Calculated properties

Compound  Symmetry  Case  Theory  Remark  Result
SnGe2  Imm2  -  vdW-DF3-opt1  -  density of electronic states g(E) within roughly 0.2 eV on either side of the Fermi level 0.043 states/eV per atom
Mo3PtB4  Pmmm  -  rSCAN  -  density of electronic states g(E) within roughly 0.2 eV on either side of the Fermi level 0.463 states/eV per atom
zirconium monophosphide (ZrP)  No. 194  -  LDA+U  -  density of electronic states g(E) within roughly 0.2 eV on either side of the Fermi level 0.569 states/eV per atom; ⟨v_F⟩ 4.380 10⁵ m/s
TiBi  P4/nmm  sheet, 2 layers  r2SCAN+D3(BJ)  -  density of electronic states g(E) within roughly 0.2 eV on either side of the Fermi level 0.686 states/eV per atom
NbMo3  No. 71  at 8 gigapascals  r2SCAN+SOC  -  density of electronic states g(E) within roughly 0.2 eV on either side of the Fermi level 0.469 states/eV per atom; ⟨v_F⟩ 7.750 10⁵ m/s
TaV2SiC4  No. 156  at 4.5 gigapascals  r2SCAN  -  density of electronic states g(E) within roughly 0.2 eV on either side of the Fermi level 0.400 states/eV per atom
ordered ZnPbAs1.5P0.5  No. 5  -  r2SCAN  -  density of electronic states g(E) within roughly 0.2 eV on either side of the Fermi level 0.021 states/eV per atom
In2Au2Ag  No. 164  -  revTPSS  -  density of electronic states g(E) within roughly 0.2 eV on either side of the Fermi level 0.267 states/eV per atom
YPd2Ga  Pnma  (100) surface, 3.6 Å film  r2SCAN  doubtful  density of electronic states g(E) within roughly 0.2 eV on either side of the Fermi level 0.452 states/eV per atom
Ta6Te3S  Amm2  -3% uniaxial strain along [010], other dimensions held  r2SCAN+D3(BJ)  -  density of electronic states g(E) within roughly 0.2 eV on either side of the Fermi level 0.559 states/eV per atom; longitudinal stress in uniaxial tension (+) or compression (−) -7.745 GPa
ZrV2  P6/mmm  -  PBEsol  -  density of electronic states g(E) within roughly 0.2 eV on either side of the Fermi level 1.656 states/eV per atom
Y2RuAgC  No. 123  -  LDA  -  density of electronic states g(E) within roughly 0.2 eV on either side of the Fermi level 0.471 states/eV per atom
HfZr5GaSb2  No. 38  -  vdW-DF3-opt1  -  density of electronic states g(E) within roughly 0.2 eV on either side of the Fermi level 0.360 states/eV per atom
CoNi2CuSn4  P3m1  +3.38% shear strain between [0001] and [11-20]  rVV10  -  density of electronic states g(E) within roughly 0.2 eV on either side of the Fermi level 0.585 states/eV per atom
LaPdInGa2  No. 44  (100)-plane biaxial strain: +4.5%  r2SCAN  -  density of electronic states g(E) within roughly 0.2 eV on either side of the Fermi level 0.538 states/eV per atom; strain energy per atom 34.95 meV atom⁻¹; avg. in-plane stress (+ = tension) 5.237 GPa
Ti2Li  No. 139  -  LDA  -  density of electronic states g(E) within roughly 0.2 eV on either side of the Fermi level 0.791 states/eV per atom; ⟨v_F⟩ 2.953 10⁵ m/s
CaYAu2Ga4  No. 38  -  AM05  -  density of electronic states g(E) within roughly 0.2 eV on either side of the Fermi level 0.247 states/eV per atom
V3Ag  No. 65  at the lattice parameters of Mo3Ag  r2SCAN  -  density of electronic states g(E) within roughly 0.2 eV on either side of the Fermi level 1.147 states/eV per atom; ⟨v_F⟩ 2.539 10⁵ m/s
Al2Cu  No. 139  -  N12-SX  -  density of electronic states g(E) within roughly 0.2 eV on either side of the Fermi level 0.297 states/eV per atom; ⟨v_F⟩ 12.86 10⁵ m/s
ordered Zn0.5Mg0.5S  No. 123  -  PBEsol+SOC  -  density of electronic states g(E) within roughly 0.2 eV on either side of the Fermi level 0.172 states/eV per atom; ⟨v_F⟩ 2.596 10⁵ m/s
PdNi3Si4  No. 38  (100)-plane biaxial strain: +2%  r2SCAN+rVV10  -  density of electronic states g(E) within roughly 0.2 eV on either side of the Fermi level 0.270 states/eV per atom; strain energy per atom 5.641 meV atom⁻¹; avg. in-plane stress (+ = tension) 3.486 GPa
CsCoS2  No. 71  (100)-plane biaxial strain: -2.25%  PBEsol  -  density of electronic states g(E) within roughly 0.2 eV on either side of the Fermi level 0.712 states/eV per atom; spin polarisation near the Fermi level -32.59 %; maximum local spin moment 0.470 Bohr magnetons; strain energy per atom 4.204 meV atom⁻¹; avg. in-plane stress (+ = tension) -1.058 GPa
Lu2AgC  No. 166  -  r2SCAN  -  density of electronic states g(E) within roughly 0.2 eV on either side of the Fermi level 0.782 states/eV per atom; ⟨v_F⟩ 3.581 10⁵ m/s; ħω_p (directional average) 4.092 eV; intraband plasma frequency ω_p (E ∥ ab) 4.327 eV; Drude plasma frequency for light polarized along c 3.574 eV; directionally averaged resistivity–mean free path product 12.22 10⁻¹⁶ Ω m²
TiMoS2Se2  No. 156  +3% uniaxial strain parallel to [11-20]  HSE06+D3(BJ)  -  density of electronic states g(E) within roughly 0.2 eV on either side of the Fermi level 0.123 states/eV per atom; strain energy per atom 8.446 meV atom⁻¹; longitudinal stress in uniaxial tension (+) or compression (−) 4.756 GPa
manganese tetraboride (MnB4)  No. 71  +1.5% [001]/[100] shear strain  PBEsol  -  density of electronic states g(E) within roughly 0.2 eV on either side of the Fermi level 0.157 states/eV per atom; spin polarisation near the Fermi level -11.73 %; maximum local spin moment 0.553 Bohr magnetons; strain energy per atom 1.231 meV atom⁻¹; τ 3.649 GPa
Tl2AgSb  No. 38  at 1 gigapascals  PBEsol  -  density of electronic states g(E) within roughly 0.2 eV on either side of the Fermi level 0.334 states/eV per atom; ⟨v_F⟩ 8.205 10⁵ m/s
FePt3B2  No. 42  -  HISS  -  density of electronic states g(E) within roughly 0.2 eV on either side of the Fermi level 0.228 states/eV per atom; spin polarisation near the Fermi level -29.68 %; maximum local spin moment 3.483 Bohr magnetons
Fe6Co2PtNi  No. 99  -  rVV10  -  density of electronic states g(E) within roughly 0.2 eV on either side of the Fermi level 0.890 states/eV per atom; spin polarisation near the Fermi level -38.91 %; maximum local spin moment 2.789 Bohr magnetons
LaLi4In  No. 65  -  r2SCAN  -  density of electronic states g(E) within roughly 0.2 eV on either side of the Fermi level 0.554 states/eV per atom; ħω_p (directional average) 3.667 eV; directionally averaged resistivity–mean free path product 17.83 10⁻¹⁶ Ω m²
Sc4Te4Se  No. 12  (1 1 0) surface plane, 11.3 Å thin film  LDA  -  density of electronic states g(E) within roughly 0.2 eV on either side of the Fermi level 0.582 states/eV per atom
ZrSnSe2Te2  No. 164  (0001)-plane biaxial strain: +3%  r2SCAN+rVV10  -  density of electronic states g(E) within roughly 0.2 eV on either side of the Fermi level 0.191 states/eV per atom
TaMoSi2C4  No. 156  (11-20) surface plane, 4.7 Å thin film  PBEsol  -  density of electronic states g(E) within roughly 0.2 eV on either side of the Fermi level 0.278 states/eV per atom